| compound | system | functional | remark | result |
|---|---|---|---|---|
| amorphous AlN | Ni_Al defect, Δμ_Ni = Δμ_Al = 0 (each vs its fcc crystal), EF − E_VBM = 0, site average | DFT (r2SCAN) | the same calculation in HSE06 failed its lab check in oxides; a learned potential made the glass | formation energy of the +1 charge state 4.33 eV; formation energy of the 0 charge state 4.39 eV; formation energy of the -1 charge state 5.19 eV; formation energy of the -2 charge state 7.65 eV |
| amorphous ZnSnO3 | Cu_i defect, site-mean value, electron chemical potential at the VBM, atomic chemical potential from face-centered cubic Cu | DFT (r2SCAN) | the same calculation in HSE06 failed its lab check; a learned potential made the glass | formation energy of the +3 charge state -1.70 eV; formation energy of the +2 charge state -1.77 eV; formation energy of the +1 charge state -0.61 eV |
| amorphous Al2HfO5 | V_O defect, mean across sites, Fermi energy at the valence band edge, with molecular O2 as the reference state | DFT (r2SCAN) | the same calculation in HSE06 failed its lab check; a learned potential made the glass | formation energy of the +2 charge state -0.41 eV; formation energy of the +1 charge state 3.06 eV; formation energy of the 0 charge state 6.45 eV; formation energy of the -1 charge state 10.77 eV; formation energy of the -2 charge state 15.21 eV |
| amorphous SiO2 | Pt on Si's site, mean over sites, Fermi level at the valence band's top, against fcc Pt and Si | DFT (r2SCAN) | the same calculation in HSE06 failed its lab check; a learned potential made the glass | formation energy of the +1 charge state 9.51 eV; formation energy of the 0 charge state 10.11 eV; formation energy of the -1 charge state 12.91 eV; formation energy of the -2 charge state 17.38 eV |
| amorphous Sc2O3 | H_i defect, mean across sites, Fermi energy at the valence band edge, with molecular H2 as the reference state | hybrid DFT (HSE06) | this method failed its lab check; a learned potential made the glass | formation energy of the +1 charge state -3.27 eV; formation energy of the 0 charge state 1.74 eV; formation energy of the -1 charge state 4.25 eV |
| amorphous GeO2 | In_Ge defect, site average, EF = 0 at the valence band edge, reference phases: In (tetragonal), Ge | DFT (r2SCAN) | the same calculation in HSE06 failed its lab check; a learned potential made the glass; only 2 of 6 sites gave a value | formation energy of the -2 charge state 8.81 eV |
| amorphous SiN1.333 | Be_Si defect, averaged over sites, EF = E_VBM, μ_Be from hcp Be and μ_Si from elemental Si | DFT (r2SCAN) | the same calculation in HSE06 failed its lab check in oxides; a learned potential made the glass | formation energy of the 0 charge state 2.31 eV; formation energy of the -1 charge state 2.91 eV; formation energy of the -2 charge state 3.59 eV |
| amorphous Ta2O5 | C_Ta defect, mean over sites, Fermi level at the valence band's top, against graphite and bcc Ta | DFT (r2SCAN) | the same calculation in HSE06 failed its lab check; a learned potential made the glass | formation energy of the 0 charge state 8.34 eV; formation energy of the -1 charge state 8.81 eV; formation energy of the -2 charge state 12.73 eV; formation energy of the -3 charge state 16.22 eV |
| amorphous Si4N2O5 | Ta_Si defect, site-averaged, EF at the VBM, referenced to bcc Ta and elemental Si | DFT (r2SCAN) | the same calculation in HSE06 failed its lab check in oxides; a learned potential made the glass | formation energy of the +1 charge state -0.20 eV; formation energy of the 0 charge state 2.24 eV; formation energy of the -1 charge state 5.38 eV |
| HfO2 | neutral V_O defect (on the site with bonds of Hf 2.14, Hf 2.16, Hf 2.24, Hf 2.25 Å), monoclinic, net charge 0 | hybrid DFT (HSE06) | this method missed its lab check | E_f relative to half a free O2 molecule 6.48 eV |